Calculated properties

C26H37ClO6SSi (space group P1) by r²SCAN+rVV10 -> ΔHf -0.23 eV per atom
CdZnSi2As4 (space group I-4, no. 82) by PET-MAD-S 1.6 (machine-learned potential) -> ΔHf -0.23 eV per atom
SnZnSe2 (space group Cm, no. 8) by WC -> ΔHf -0.41 eV per atom
Li2MnAsO6 (space group C2, no. 5) by r²SCAN+U -> ΔHf -1.71 eV per atom
Ra4CuAsS3 (space group P-3m1, no. 164) by DFT-r2SCAN -> ΔHf -1.75 eV per atom
delafossite CuRhO2 by DFT-r2SCAN -> ΔHf -0.81 eV per atom
Rb4V6O12(TeO6)(TeO3)2 (space group R-3c, no. 167) by DFT-r2SCAN -> ΔHf -2.15 eV per atom
calcium selenogallate (CaGa2Se4) (space group Cccm, no. 66) by r²SCAN+rVV10 -> ΔHf -1.16 eV per atom
RbLi2(NH2)3 (space group Cmcm, no. 63) by r²SCAN+rVV10 -> ΔHf -0.54 eV per atom
perovskite GdVO3 by DFT-r2SCAN -> ΔHf -3.26 eV per atom
Zr3ZnO (space group Cmcm) by BEEF-vdW (remark: doubtful: it includes the strain energy of another functional's geometry) -> ΔHf -1.21 eV per atom
Ta3CN2 (space group Amm2) by DFT-PBEsol -> ΔHf -1.01 eV per atom
Zr5Ge2.25Pt0.75 (space group P6_3/mcm, no. 193), random-alloy phase by DFT-r2SCAN -> ΔHf -0.85 eV per atom
Cu4AgSn (space group F-43m, no. 216) by DFT-r2SCAN -> ΔHf 0.05 eV per atom
Na4CuCl5 (space group R3m) by DFT-HSE06 -> ΔHf -1.58 eV per atom
La3Ni2Zn2Si4 (space group Immm) by DFT-r2SCAN -> ΔHf -0.73 eV per atom
cobalt(II) metaphosphate (CoP2O6) (space group P-31m, no. 162) by LAK (remark: not the ground state; doubtful: it includes the strain energy of another functional's geometry) -> ΔHf -2.02 eV per atom
BeInAlSe4 (space group I-4, no. 82) by DFT-PBEsol -> ΔHf -0.70 eV per atom
MnFe6Ge (space group P-6m2, no. 187) by DFT-r2SCAN -> ΔHf 0.06 eV per atom
vanadium monophosphide (VP) (space group P-6m2, no. 187) by r²SCAN+rVV10 -> ΔHf -0.88 eV per atom [experimental value: VP (P63/mmc): formation enthalpy -255.2 kJ/mol (298 K)]
Pb2SiC (space group R3m, no. 160) by OFR2 -> ΔHf 0.59 eV per atom
NaAsSe2 (space group Pbca, no. 61) by optB88-vdW -> ΔHf -0.58 eV per atom
CoRh5Al6 (space group Immm, no. 71) by DFT-r2SCAN -> ΔHf -1.05 eV per atom
Ir2CuAl (space group Fm-3m, no. 225) by DFT (LDA) -> ΔHf -0.33 eV per atom